{"compound": "(010)-oriented Rh4Ga5 surface", "space_group": "C2/m, no. 12", "method": "PET-MAD", "MLIP molecular adsorption energy of CO2 (MLIP-relaxed structures) [eV]": -0.54, "dissociative adsorption energy of CO2 with fragments on neighboring sites, relaxed and evaluated with a machine-learned potential [eV]": -0.71}